formula; space group; system; theory; remark; substitutional energy [eV]
Cd₄Se₃Te; No. 160; Br atom occupying a Se lattice site (site 3 of 3), 1 in every 12 substituted; r2SCAN+D3(BJ); -; 0.63
HfSn₂Se₆; No. 148; Te atom occupying a Se lattice site, 1 in every 24 substituted; HSE06+D3(BJ); doubtful: it includes the strain energy of another functional's geometry; 0.64
MgAuBiTe₃; No. 11; Na atom occupying a Mg lattice site, 1 in every 4 substituted; r²SCAN; -; -0.53
Sr₂Ni₄Ga₃Sn; No. 21; Cu atom occupying a Ni lattice site (site 2 of 3), 1 in every 12 substituted; HSE; -; 0.22
A15 Mo3Si; Pm-3n; Ni substituting for Mo, 1 in 24; r²SCAN; -; 1.33
NbW2C3; P-6m2; S substituting for C (next to 6 W), 1 in 12; PET-MAD-S 1.6 (machine-learned potential); -; 0.67
lithium niobite; No. 160; Mo atom occupying a Nb lattice site, 1 in every 13 substituted; HSE; doubtful: it includes the strain energy of another functional's geometry; 3.40
CaYSe₂; No. 166; Cl atom occupying a Se lattice site, 1 in every 14 substituted; GGA-PBEsol; -; 0.88
Pt₂CuAl₃; No. 115; Sn atom occupying an Al lattice site (next to 4 Pt), 1 in every 12 substituted; MACE-MPA-0 (machine-learned potential); -; 0.94
GaAl₆NP₆; No. 8; Mg atom occupying an Al lattice site (site 2 of 6), 1 in every 18 substituted; r2SCAN+D3(BJ)-ATM+SOC; doubtful; 1.38
Ba₂CuO₃; No. 71; Zn atom occupying a Cu lattice site, 1 in every 5 substituted; PET-MAD-S 1.6 (machine-learned potential); -; -0.91
D022 NbAl3; I4/mmm; Co substituting for Al (site 2 of 2), 1 in 27; MACE-MPA-0 (machine-learned potential); -; 0.67
Ba₂Pt₃ZnSi₄; No. 21; Sr atom occupying a Ba lattice site, 1 in every 6 substituted; r2SCAN+SOC; doubtful: it includes the strain energy of another functional's geometry; -0.46
W₂TiSi₂C₅; No. 156; Sb atom occupying a Si lattice site (site 2 of 2), 1 in every 8 substituted; HSE; -; 2.52
FeSi-type PtAl; -; Ir atom occupying a Pt lattice site, 1 in every 16 substituted; GGA-PBEsol; -; 0.74
Hf₂Mn₃Fe; No. 166; Mg atom occupying a Mn lattice site, 1 in every 12 substituted; GGA-PBEsol; -; 1.79
Ti2C; I41/amd; Sn substituting for Ti, 1 in 16; r²SCAN; -; 2.58
B11 TiAg; -; Mn atom occupying a Ti lattice site, 1 in every 16 substituted; MACE-MPA-0 (machine-learned potential); -; 0.60
AgZn2Ga; P4/mmm; Cu substituting for Zn, 1 in 16; r²SCAN; doubtful; -0.19
Hf₂MnIr; No. 225; Ni atom occupying an Ir lattice site, 1 in every 8 substituted; MACE-MPA-0 (machine-learned potential); -; 1.40
B7P2As3Sb2; R3m; N substituting for P (site 1 of 2), 1 in 6; optB86b-vdW; doubtful: it includes the strain energy of another functional's geometry; 2.15
Ba₂UMnO₆; No. 225; Ta atom occupying a U lattice site, 1 in every 4 substituted; GGA-PBEsol; doubtful; 0.60
HfTa2Nb3C6; P3m1; N substituting for C (site 5 of 6), 1 in 24; GGA-PBEsol; doubtful; -1.18
InAsS₃; -; P atom occupying an As lattice site in a sheet, 1 in every 4 substituted; LDA; doubtful: it includes the strain energy of another functional's geometry; 0.16
Nb5Si3; P63/mcm; Bi substituting for Si, 1 in 12; GGA-PBEsol; -; 2.87
Zn3N2; Ia-3; Li substituting for Zn, 1 in 24; HSE; -; 0.27
zinc blende cadmium sulfide; -; Lu atom occupying a Cd lattice site, 1 in every 16 substituted; r2SCAN+SOC; doubtful; -1.86
PdPtCo₂Ge₂; No. 99; Ga atom occupying a Ge lattice site (next to 4 Co, 1 Pd and 4 Pt), 1 in every 8 substituted; HSE; doubtful: it includes the strain energy of another functional's geometry; -1.20
Sc₂Rh₄Pt₂B; No. 139; Cl atom occupying a B lattice site, 1 in every 4 substituted; r²SCAN; -; 4.76
Rb₂CdGe; No. 63; Bi atom occupying a Ge lattice site, 1 in every 8 substituted; GGA-PBEsol; doubtful; -0.64
CdZn4S2Se3; Imm2; F substituting for S (next to 4 Zn), 1 in 6; LDA; doubtful: it includes the strain energy of another functional's geometry; 0.14
BeCdGeO₄; No. 82; Pb atom occupying a Ge lattice site, 1 in every 5 substituted; r²SCAN; -; 3.85